r2SCAN+U gives orthorhombic LiTl2PuF6 (space group Pmmn, No. 59) a V/N of 18 Å³/atom.

DFT (r2SCAN) predicts that tetragonal AuZr2O2 (space group I4/mmm, No. 139) has an ε2^inter(0.5 eV) of 20, an ε2^inter(0.75 eV) of 17, an ε2^inter(1 eV) of 20, an ε2^inter(1.25 eV) of 24, an ε2^inter(1.5 eV) of 12 and an ε2^inter(2 eV) of 5.2.